Crystal & Space group & Functional & Remark & Result \\
\hline
alpha-AlLiO$_{2}$ & #166 & DFT (r2SCAN) & - & magnetic moment per formula unit 0.00 μB \\
FeAu5 & Cmmm & MGGAC & not the ground state & magnetic moment 3.29 μB per formula unit \\
LiTlCe$_{2}$S$_{4}$ (lithium thallium cerium sulfide) & #63 & r2SCAN+rVV10 & - & total magnetic moment 0.00 μB/formula unit \\
TiS (titanium sulfide) & #187 & DFT (LDA) & - & total magnetic moment per formula unit 0.00 μB \\